Calculated properties

formula  space group  case  theory  remark  result  experimental value
Ba2ZnAl5  Cmcm  -  r2SCAN  -  mean Bader basin volume (Ba) 27.3 Å³; mean Bader basin volume (Zn) 28.6 Å³; mean Bader basin volume (Al) 23.5 Å³  -
Mn2V  No. 139  -  PBEsol  -  volume 11.1 Å³/atom  -
BiIn3Te4  No. 139  -  r2SCAN+rVV10  -  states at Fermi level with spin-orbit coupling 0.54 per eV per atom  -
LiSr2Ge3  Fmmm  -  r2SCAN  -  shear modulus 35.0 GPa; Young's modulus 83.0 GPa; Poisson ratio 0.19; density 4.43 g/cm³; hydrostatic bulk modulus 43.0 GPa; universal anisotropy index 0.21  -
BaCu6Ge2  No. 123  -  r2SCAN  -  reflectance (450 nm) 56 %; reflectance (550 nm) 62 %; reflectance (633 nm) 61 %; reflectance (650 nm) 61 %  -
TiCoCu  Cmcm  -  HSE06  -  lowest optical phonon at the zone centre (negative if imaginary) 81.78 cm⁻¹  -
Mg(0001) deposited on Lu2Si2O7(110)  -  -  r2SCAN+rVV10  -  shortest distance across 2.06 Å; interface dipole 0.965 eV  -
AgK3Np2S6  No. 12  -  r2SCAN+rVV10 shifted to the HSE06 gap  -  calculated onset above band gap 0.01 eV; onset of direct absorption at 10 per μm 2.19 eV; direct absorption at 589 nm 0.00 per μm; efficiency of an ideal solar cell 0.5 μm thick by direct absorption 19.1 %  -
Zr4InC2As  P-6m2  -  r2SCAN  -  volume 17.5 Å³/atom  -
BaBe2Si2O7  Pmn21  Ba vacancy  r2SCAN with HSE06 band edges  -  zero phonon line (electron capture at charge -1) 5.34 eV; relaxation energy (electron capture at charge -1) 1.39 eV; mean phonon energy (electron capture at charge -1) 91 meV; lower bound on the Huang Rhys factor (electron capture at charge -1) 15.2; classical barrier to nonradiative capture (electron capture at charge -1) 2.83 eV; emission peak if radiative (electron capture at charge -1) 3.96 eV  -
cubic Ba2BiO6Ta  -  -  HSE06  -  mean electron mass 0.70 m_e  -
AlCTaZr  No. 186  -  LDA  -  density of states within about 0.2 eV of the Fermi level 0.329 states/eV per atom  -
FeCo5Zn2  I4/mmm  (100) surface, 5.9 Å film  HSE06  doubtful: it includes the strain energy of another functional's geometry  surface energy 1.73 J/m2  -
melilite-type Be2Dy2GeO7  -  -  r2SCAN  -  mean Bader charge (Dy) 2.25 e; mean Bader charge (Be) 1.75 e; mean Bader charge (Ge) 2.49 e; mean Bader charge (O) -1.50 e  -
C23H15NO  No. 2  -  r2SCAN+rVV10 shifted to the HSE06 gap  -  refractive index at long wavelengths 2.09; electronic permittivity 4.37; birefringence at long wavelengths 0.887; birefringence at 589 nm 3.074; onset of direct absorption at 1 per μm 2.04 eV  -
CuGaSe2(110) deposited on ZnSe(110)  -  -  r2SCAN+rVV10  -  work of separation 1.07 J/m²; shortest distance across 2.39 Å; interface dipole 0.15 eV  -
Li(110) deposited on fcc Co(111), lattice match 4  -  -  r2SCAN+rVV10  -  work of separation 2.28 J/m²; shortest distance across 2.38 Å; contact potential -1.88 eV  -
F6FrRe  No. 166  -  r2SCAN  -  magnetisation 0.15 T  -
Co2La3Zn4  No. 12  -  r2SCAN  -  Neel temperature 291 K; mean field temperature 366 K  -
Nb3TiCN2  Immm  -  HSE06  -  calculated band gap 0.00 eV  -
NaTl-type InNa  -  -  r2SCAN  -  states at the Fermi level 0.14 per eV per atom  -
hafnium oxide  No. 11  -  r2SCAN+U  -  density 10.06 g/cm³  HfO2 (tetragonal, P42/nmc): density = 10 g/cm³ (high-temperature form)
AuBr2Cs  No. 166  -  r2SCAN+rVV10  -  energy above hull 195 meV/atom; cohesive energy 2.85 eV/atom; density 3.75 g/cm³; formation energy with spin-orbit coupling -0.942 eV/atom  -
ScB2(11-20)/AlGaN2(100) [wurtzite (11-20)] contact  -  -  r2SCAN+rVV10 with HSE06 band edges  this method failed a lab check: a barrier's change between two metals on one substrate  electron barrier 1.25 eV; hole barrier 3.14 eV  -
F9In2Nb3  No. 12  -  r2SCAN  -  electron density of states mass 8.2 m_e; effective density of conduction states at 300 K 5.9e+20 per cm³; distance to the next conduction band 0.01 eV; hole density of states mass 19 m_e; effective density of valence states at 300 K 2e+21 per cm³; distance to the next valence band 1.00 eV  -
Ta2C(01-11) deposited on InAs(110)  -  -  r2SCAN+rVV10  -  shortest distance across 2.56 Å; interface dipole 0.10 eV  -
Mg2Y3Zn2  No. 12  -  r2SCAN  metallic, and in good metals electrons carry most of the heat  bulk over shear modulus 1.94; longitudinal sound speed 4.44 km/s; transverse sound speed 2.45 km/s; mean sound speed 2.73 km/s; Debye temperature 282 K; minimum lattice thermal conductivity 0.62 W/(m K)  -
Sc6MoO12  R-3  at 600 K  r2SCAN  -  frequency below which heat is carried in 100 nm grains (50%) 84 cm-1; frequency below which heat is carried in 100 nm grains (90%) 318 cm-1  -
O1-NiO2  P-3m1  -  r2SCAN+U+rVV10  -  shear modulus 53.9 GPa; Young's modulus 133 GPa; Poisson ratio 0.24; density 5.21 g/cm³; hydrostatic bulk modulus 43.3 GPa; universal anisotropy index 14  -
MgCr2V2S8  Imm2  -  r2SCAN  -  bulk modulus 66 GPa  -
Mn4TiV5  No. 123  -  r2SCAN  -  net moment 0.11 μB/atom  -
B2GaRh5Sc2  No. 127  hole transport  r2SCAN + spin-orbit coupling  The undoped crystal's own electrons and holes change the coefficient by 10 μV/K or more up to 10²¹ per cm³ at 300 K, up to 10²¹ at 600 K and up to 10²¹ at 900 K, and the second set's often at heavier doping and lower temperature too. Those values hang on the overlap, and on giving electrons and holes the same relaxation time. r2SCAN can close a real gap. HSE06 gives these bands no gap  Seebeck coefficient at 600 K (doping 1e+18 per cm³) 36 μV/K; Seebeck coefficient at 600 K (doping 1e+19 per cm³) 36 μV/K; Seebeck coefficient at 600 K (doping 1e+20 per cm³) 35 μV/K; Seebeck coefficient at 600 K (doping 1e+21 per cm³) 29 μV/K  -